{"compound": "pyrochlore Y2Ge2O7", "space_group": "Fd-3m", "system": "O vacancy, site 48f at 0.42 0.12 0.12", "method": "r2SCAN with HSE06 band edges", "remark": "further charges may be stable", "zero phonon line (hole capture at charge 0) [eV]": 3.36, "relaxation energy (hole capture at charge 0) [eV]": 1.38, "mean phonon energy (hole capture at charge 0) [meV]": 52, "lower bound on the Huang Rhys factor (hole capture at charge 0)": 26.4, "classical barrier to nonradiative capture (hole capture at charge 0) [eV]": 0.72, "emission peak if radiative (hole capture at charge 0) [eV]": 1.99}
{"compound": "Ag₂CdSiSe₂S₂", "space_group": "C2", "system": "nickel-for-cadmium substitution (NiCd)", "method": "r2SCAN with HSE06 band edges", "zero phonon line (hole capture at charge -1) [eV]": 1.23, "relaxation energy (hole capture at charge -1) [eV]": 0.33, "mean phonon energy (hole capture at charge -1) [meV]": 20, "lower bound on the Huang Rhys factor (hole capture at charge -1)": 16.4, "classical barrier to nonradiative capture (hole capture at charge -1) [eV]": 0.61, "emission peak if radiative (hole capture at charge -1) [eV]": 0.90}
{"compound": "CuAsO₄", "space_group": "C2/m", "system": "cobalt-for-copper substitution (CoCu)", "method": "r2SCAN+rVV10 with HSE06 band edges", "remark": "further charges may be stable", "zero phonon line (electron capture at charge +1) [eV]": 1.26, "relaxation energy (electron capture at charge +1) [eV]": 0.20, "mean phonon energy (electron capture at charge +1) [meV]": 63, "lower bound on the Huang Rhys factor (electron capture at charge +1)": 3.2, "classical barrier to nonradiative capture (electron capture at charge +1) [eV]": 1.40, "emission peak if radiative (electron capture at charge +1) [eV]": 1.06}
{"compound": "molybdenite (moly disulfide)", "space_group": "P6₃/mmc", "system": "aluminum-for-molybdenum substitution (AlMo)", "method": "DFT-HSE06", "remark": "further charges may be stable", "zero phonon line (electron capture at charge 0) [eV]": 1.06, "relaxation energy (electron capture at charge 0) [eV]": 0.02, "emission peak if radiative (electron capture at charge 0) [eV]": 1.04, "emission width at 300 K (electron capture at charge 0) [eV]": 0.08}
{"compound": "double perovskite strontium magnesium tungstate", "space_group": "I4/m", "system": "niobium-for-tungsten substitution (NbW)", "method": "r2SCAN with HSE06 band edges", "zero phonon line (electron capture at charge 0) [eV]": 3.42, "relaxation energy (electron capture at charge 0) [eV]": 1.12, "mean phonon energy (electron capture at charge 0) [meV]": 51, "lower bound on the Huang Rhys factor (electron capture at charge 0)": 21.9, "classical barrier to nonradiative capture (electron capture at charge 0) [eV]": 1.18, "emission peak if radiative (electron capture at charge 0) [eV]": 2.30}
{"compound": "ordered Cd₀.₅Zn₀.₅S", "space_group": "Pna2₁", "system": "interstitial sulfur (Sᵢ)", "method": "r2SCAN with HSE06 band edges", "zero phonon line (electron capture at charge +1) [eV]": 2.00, "relaxation energy (electron capture at charge +1) [eV]": 0.40, "mean phonon energy (electron capture at charge +1) [meV]": 37, "lower bound on the Huang Rhys factor (electron capture at charge +1)": 10.8, "classical barrier to nonradiative capture (electron capture at charge +1) [eV]": 1.63, "emission peak if radiative (electron capture at charge +1) [eV]": 1.61}
{"compound": "Sr₆SeS₅", "space_group": "C2/m", "system": "vacant strontium site (VSr), site 8j at 0.25 0.33 0.75", "method": "r2SCAN+rVV10 with HSE06 band edges", "zero phonon line (electron capture at charge -1) [eV]": 2.21, "relaxation energy (electron capture at charge -1) [eV]": 0.50, "mean phonon energy (electron capture at charge -1) [meV]": 23, "lower bound on the Huang Rhys factor (electron capture at charge -1)": 21.6, "classical barrier to nonradiative capture (electron capture at charge -1) [eV]": 1.48, "emission peak if radiative (electron capture at charge -1) [eV]": 1.72}
{"compound": "CsDyS₄", "space_group": "P4/nbm", "system": "chlorine-for-sulfur substitution (ClS)", "method": "r2SCAN+rVV10 with HSE06 band edges", "zero phonon line (electron capture at charge 0) [eV]": 1.43, "relaxation energy (electron capture at charge 0) [eV]": 0.45, "mean phonon energy (electron capture at charge 0) [meV]": 29, "lower bound on the Huang Rhys factor (electron capture at charge 0)": 15.4, "classical barrier to nonradiative capture (electron capture at charge 0) [eV]": 0.53, "emission peak if radiative (electron capture at charge 0) [eV]": 0.98}